Q: What does r²SCAN give for tetragonal Sn3Pd12Co (P4/mmm)?
A: The Co-site V_zz is -3.35 ×10²¹ V/m², the Co-site field-gradient asymmetry parameter is 0.00, the magnitude of the Co quadrupole coupling constant is 34.0 MHz and the highest ν_NQR(Co) is 7.28 MHz.

Task: estimate the r²SCAN result for tetragonal Au2SrSi2 (I4/mmm).
Answer: Sr-site V_zz -0.19 ×10²¹ V/m², Sr-site field-gradient asymmetry parameter 0.00, magnitude of the Sr quadrupole coupling constant 1.43 MHz, highest ν_NQR(Sr) 0.239 MHz and Si-site field-gradient asymmetry parameter 0.00

Task: estimate the r²SCAN result for rhombohedral Cr3CoMg2S8 (R-3m).
Answer: Mg-site V_zz 0.079 ×10²¹ V/m², Mg-site field-gradient asymmetry parameter 0.00, magnitude of the Mg quadrupole coupling constant 0.379 MHz, highest ν_NQR(Mg) 0.114 MHz, Co-site V_zz -0.49 ×10²¹ V/m² and Co-site field-gradient asymmetry parameter 0.00

Task: estimate the r²SCAN result for Sc2Pt2InAl3 (Cm).
Answer: In-site V_zz 3.51 ×10²¹ V/m², In-site field-gradient asymmetry parameter 0.48, magnitude of the In quadrupole coupling constant 65.5 MHz and highest ν_NQR(In) 10.7 MHz

Task: estimate the r²SCAN result for Na6RhF12 (P-1).
Answer: Rh-site V_zz 17.8 ×10²¹ V/m² and Rh-site field-gradient asymmetry parameter 0.29

Task: estimate the r²SCAN result for orthorhombic Ag3MgSr4 (Pmm2).
Answer: Mg-site V_zz 0.93 ×10²¹ V/m², Mg-site field-gradient asymmetry parameter 0.38, magnitude of the Mg quadrupole coupling constant 4.49 MHz and highest ν_NQR(Mg) 1.31 MHz

Task: estimate the r²SCAN result for tetragonal AlAgPtPd (P4mm).
Answer: Pd-site V_zz 4.01 ×10²¹ V/m², Pd-site field-gradient asymmetry parameter 0.00, magnitude of the Pd quadrupole coupling constant 63.9 MHz, highest ν_NQR(Pd) 19.2 MHz, Ag-site V_zz -1.90 ×10²¹ V/m² and Ag-site field-gradient asymmetry parameter 0.00

Task: estimate the r2SCAN+rVV10 result for CsFeUSe3 (Cmcm).
Answer: Cs-site V_zz -5.62 ×10²¹ V/m², Cs-site field-gradient asymmetry parameter 0.97, magnitude of the Cs quadrupole coupling constant 0.466 MHz, highest ν_NQR(Cs) 0.090 MHz, Fe-site V_zz -1.74 ×10²¹ V/m² and Fe-site field-gradient asymmetry parameter 0.73

Q: What does r²SCAN give for LiRaGaF6 (P312)?
A: The Li-site V_zz is 0.00 ×10²¹ V/m², the Ra-site V_zz is -22.4 ×10²¹ V/m², the Ra-site field-gradient asymmetry parameter is 0.00, the Ga-site V_zz is -0.48 ×10²¹ V/m², the Ga-site field-gradient asymmetry parameter is 0.00 and the magnitude of the Ga quadrupole coupling constant is 1.98 MHz.

Q: What does r²SCAN give for tetragonal RhNbTi2 (P4/mmm)?
A: The Ti-site V_zz is 0.46 ×10²¹ V/m², the Ti-site field-gradient asymmetry parameter is 0.00, the magnitude of the Ti quadrupole coupling constant is 2.75 MHz, the highest ν_NQR(Ti) is 0.588 MHz, the Nb-site V_zz is 6.58 ×10²¹ V/m² and the Nb-site field-gradient asymmetry parameter is 0.00.

Q: What does r²SCAN give for rhombohedral VNbC2 (R-3m)?
A: The Nb-site V_zz is 1.19 ×10²¹ V/m², the Nb-site field-gradient asymmetry parameter is 0.08, the magnitude of the Nb quadrupole coupling constant is 9.17 MHz, the highest ν_NQR(Nb) is 1.53 MHz, the V-site V_zz is -0.74 ×10²¹ V/m² and the V-site field-gradient asymmetry parameter is 0.18.

Q: What does r2SCAN+rVV10 give for monoclinic CdRa2O2Cl2 (C2/m)?
A: The Ra-site V_zz is 23.2 ×10²¹ V/m², the Ra-site field-gradient asymmetry parameter is 0.47, the Cd-site V_zz is -36.3 ×10²¹ V/m², the Cd-site field-gradient asymmetry parameter is 0.02, the O-site V_zz is 8.40 ×10²¹ V/m² and the O-site field-gradient asymmetry parameter is 0.04.

Task: estimate the r²SCAN result for orthorhombic ScAgSbS4 (Imma).
Answer: Ag-site V_zz 1.10 ×10²¹ V/m², Ag-site field-gradient asymmetry parameter 0.86, Sc-site V_zz 0.87 ×10²¹ V/m², Sc-site field-gradient asymmetry parameter 0.85, magnitude of the Sc quadrupole coupling constant 4.61 MHz and highest ν_NQR(Sc) 0.912 MHz

Task: estimate the r²SCAN result for tetragonal IrRh9Mg2 (P4/mmm).
Answer: Mg-site V_zz 0.15 ×10²¹ V/m², Mg-site field-gradient asymmetry parameter 0.00, magnitude of the Mg quadrupole coupling constant 0.731 MHz and highest ν_NQR(Mg) 0.219 MHz

Q: What does r²SCAN give for monoclinic Al2InBa3O8 (C2/m)?
A: The In-site V_zz is 5.27 ×10²¹ V/m², the In-site field-gradient asymmetry parameter is 0.67, the magnitude of the In quadrupole coupling constant is 98.3 MHz, the highest ν_NQR(In) is 15.8 MHz, the Al-site V_zz is -0.72 ×10²¹ V/m² and the Al-site field-gradient asymmetry parameter is 0.15.

Task: estimate the r2SCAN+rVV10 result for orthorhombic Ba8P3N (C222).
Answer: N-site V_zz -0.86 ×10²¹ V/m², N-site field-gradient asymmetry parameter 0.23, magnitude of the N quadrupole coupling constant 0.426 MHz and highest ν_NQR(N) 0.344 MHz

Task: estimate the r2SCAN+rVV10 result for monoclinic SnGa4Se7 (Pc).
Answer: Sn-site V_zz -13.3 ×10²¹ V/m² and Sn-site field-gradient asymmetry parameter 0.46

Task: estimate the r²SCAN result for tetragonal TiTmGe (P4/nmm).
Answer: Ti-site V_zz -0.35 ×10²¹ V/m², Ti-site field-gradient asymmetry parameter 0.00, magnitude of the Ti quadrupole coupling constant 2.06 MHz, highest ν_NQR(Ti) 0.442 MHz, Ge-site V_zz 1.33 ×10²¹ V/m² and Ge-site field-gradient asymmetry parameter 0.00

Q: What does r²SCAN give for BaMg6Au3 (P21/m)?
A: The Ba-site V_zz is -6.95 ×10²¹ V/m², the Ba-site field-gradient asymmetry parameter is 0.23, the magnitude of the Ba quadrupole coupling constant is 39.6 MHz and the highest ν_NQR(Ba) is 20.0 MHz.

Q: What does r²SCAN give for Cr2Rh3Ir3 (Pmmm)?
A: The Cr-site V_zz is -0.52 ×10²¹ V/m², the Cr-site field-gradient asymmetry parameter is 0.89, the magnitude of the Cr quadrupole coupling constant is 1.88 MHz and the highest ν_NQR(Cr) is 1.06 MHz.

Q: What does r2SCAN+rVV10 give for trigonal Bi2Tl3Cl9 (P321)?
A: The Bi-site V_zz is -5.70 ×10²¹ V/m², the Bi-site field-gradient asymmetry parameter is 0.00, the magnitude of the Bi quadrupole coupling constant is 58.1 MHz and the highest ν_NQR(Bi) is 9.69 MHz.

Task: estimate the r2SCAN+rVV10 result for K3CdBr5 (I4/mcm).
Answer: Cd-site V_zz -3.49 ×10²¹ V/m² and Cd-site field-gradient asymmetry parameter 0.00

Task: estimate the r²SCAN result for hexagonal InCuTi4N2 (P-6m2).
Answer: Cu-site V_zz -6.74 ×10²¹ V/m², Cu-site field-gradient asymmetry parameter 0.00, magnitude of the Cu quadrupole coupling constant 35.8 MHz, highest ν_NQR(Cu) 17.9 MHz, In-site V_zz -20.9 ×10²¹ V/m² and In-site field-gradient asymmetry parameter 0.00

Task: estimate the r2SCAN+rVV10 result for monoclinic Y3Te2S2 (C2/m).
Answer: Te-site V_zz -5.11 ×10²¹ V/m², Te-site field-gradient asymmetry parameter 0.49, S-site V_zz -1.48 ×10²¹ V/m², S-site field-gradient asymmetry parameter 0.77, magnitude of the S quadrupole coupling constant 2.48 MHz and highest ν_NQR(S) 1.36 MHz